First-principles data

PET-OMAD-S (machine-learned potential) predicts that A15 Mo3Ga (space group Pm-3n) has a speed of sound (longitudinal, polycrystalline) of 6.267 km/s, an isotropic aggregate VS of 3.492 km/s and an elastic Debye temperature θD of 471.5 K.